| Formula | Space group | Functional | Cell volume (6 atoms) [Å³] |
|---|---|---|---|
| orthorhombic CuTe₂ | No. 58 | r2SCAN+rVV10 | 147.4 |